Computed values

As3SSe2 in P-3m1 / LDA / unit cell volume: 122.8 Å³ / number of formula units Z: 1
Au5Sc3 in P4/mmm / r2SCAN / unit cell volume: 149.2 Å³ / number of formula units Z: 1
Mg3CdO4 in Pm-3m / MACE-MPA-0 (machine-learned potential) / unit cell volume: 87.63 Å³ / number of atoms in the cell: 8 / volume per atom: 10.95 Å³
SrY2Ni4Ga2 in C2/m / PBEsol / unit cell volume: 325.4 Å³ / number of atoms in the cell: 18
Cd4S3Te in R3m / HSE06 / unit cell volume (hexagonal axes, 24 atoms): 665.7 Å³
CaGa2Ru in Pnma / PET-OMAD-S (machine-learned potential) / unit cell volume (Z = 4): 293.9 Å³
AlBi2Ga in P3m1 / optB88-vdW / unit cell volume (4 atoms): 134.8 Å³
AsFeO4 in I41md / HSE06 (remark: doubtful: the run may have ended in a false, metastable or unconverged electronic or spin state) / unit cell volume: 214.7 Å³ / number of formula units Z: 4
CdMg4Se5 in R3m / r2SCAN / unit cell volume (hexagonal axes): 804.0 Å³ / number of formula units Z: 3 / volume per atom: 26.80 Å³
In2SSe in R3m / PBE+D3(BJ) / unit cell volume (hexagonal axes): 330.0 Å³ / number of atoms in the cell: 12
Ga2Pd in Fm-3m / MACE-MPA-0 (machine-learned potential) / unit cell volume (12 atoms): 216.8 Å³
Na2CdSnSe3S in P1 / r2SCAN / unit cell volume (8 atoms): 236.1 Å³
CdMgS2 in I41/amd / AM05 / unit cell volume: 300.3 Å³ / number of formula units Z: 4
RbAlO2 in Pna21 / PBE+D3(BJ) / unit cell volume (Z = 4): 252.2 Å³
orthorhombic AgAlO2 / optPBE-vdW / unit cell volume (16 atoms): 211.5 Å³
ε-FeHO2 / PBEsol (remark: doubtful) / unit cell volume (8 atoms): 54.58 Å³
CaBe4O5 in Cmc21 / r2SCAN / unit cell volume: 338.8 Å³ / number of atoms in the cell: 40
Cu2NiS5W in C2 / r2SCAN+rVV10 / unit cell volume: 731.2 Å³ / number of atoms in the cell: 36
LiPd2 in Fd-3m / SevenNet-0 (machine-learned potential) / unit cell volume (24 atoms): 414.6 Å³ / volume per atom: 17.27 Å³
InO5V2 in Cmcm / HSE06 / unit cell volume: 384.3 Å³ / number of formula units Z: 4 / volume per atom: 12.01 Å³
SSeZr in C2/m / PET-OMat-S+D3(BJ) (machine-learned potential) / unit cell volume (12 atoms): 278.8 Å³
PTi in P63/mmc / PET-OMat-S (machine-learned potential) / unit cell volume: 123.9 Å³ / number of formula units Z: 4
NiWAs2 in P63/mmc / mBEEF / unit cell volume (Z = 2): 117.7 Å³ / volume per atom: 14.71 Å³
ZrTiB in Cm / SevenNet-l3i5 (machine-learned potential) / unit cell volume (12 atoms): 180.6 Å³
Al2Ru3Ta in P4/mmm / PBEsol / unit cell volume (Z = 1): 84.15 Å³
AsNbZr in I4/mmm / PET-OMat-S (machine-learned potential) / unit cell volume (12 atoms): 223.6 Å³ / volume per atom: 18.63 Å³
BaBiMn2P in I4mm / MACE-MPA-0 (machine-learned potential) (remark: not the ground state) / unit cell volume (10 atoms): 226.5 Å³
Ba4Tl3InBiAs3 in Cm / r2SCAN / unit cell volume: 855.5 Å³ / number of formula units Z: 2
BrIIn2 in Fm-3m / r2SCAN+rVV10 / unit cell volume: 530.7 Å³ / number of formula units Z: 4 / volume per atom: 33.17 Å³
HgTe2Y3 in P-3m1 / r2SCAN+rVV10 / unit cell volume: 172.1 Å³ / number of formula units Z: 1
Ni2Y in Fd-3m / r2SCAN / unit cell volume: 361.2 Å³ / number of formula units Z: 8
Br6LaLi2Na in R3 / r2SCAN+rVV10 / unit cell volume (hexagonal axes): 841.5 Å³ / number of formula units Z: 3